DFT results

Calculations on rock-salt ScAs (Fm-3m) (at 5 GPa) with PET-OMAD-S (machine-learned potential) yield an α_V/3 (300 K) of 9.740 ppm/°C, a Grüneisen constant γ at 300 K of 1.483, a C_P(T = 300 K) of 46.46 J/(mol K) and an absolute entropy at 298.15 K of 56.60 J/(mol K).
Calculations on Rh (Fm-3m) with PBEsol yield an α_V/3 (300 K) of 7.691 ppm/°C, a Grüneisen constant γ at 300 K of 2.293, a C_P(T = 300 K) of 24.68 J/(mol K) and an absolute entropy at 298.15 K of 30.67 J/(mol K). Measurements on it find a linear thermal expansion coefficient of 8.3 10⁻⁶/K (fcc, 293 to 373 K), a Grüneisen parameter of 2.3 (close-packed), a heat capacity of 24.98 J/(mol K) (fcc, 298.15 K) and a standard entropy of 31.8 J/(mol K) (fcc, 298 K).